First-principles data

When BaNiAtO6 (C2) is calculated with r2SCAN+U, the cell volume (18 atoms) is 278.1 Å³ and the volume per atom is 15.45 Å³.